We ran r2SCAN on iridium-193 Mössbauer spectra of SrIr (No. 194) and found that its δ(Ir) relative to metallic Ir is 2.82 mm/s.
We ran r2SCAN on the 193Ir Mössbauer spectrum of Ir2ZnSn (I4/mmm) and found that its δ(Ir) relative to metallic Ir is -1.21 mm/s.
We ran r2SCAN on iridium-193 Mössbauer spectra of Rh$_2$IrO$_6$ (No. 58) and found that its δ(Ir) relative to metallic Ir is -0.22 mm/s.
When iridium-193 Mössbauer spectra of Hf$_2$ZrIr (No. 123) is calculated with r2SCAN, the δ(Ir) relative to metallic Ir is 1.56 mm/s.
We ran r²SCAN+rVV10 on iridium-193 Mössbauer spectra of Ba$_8$IrO$_2$ (No. 12) and found that its δ(Ir) relative to metallic Ir is 3.27 mm/s.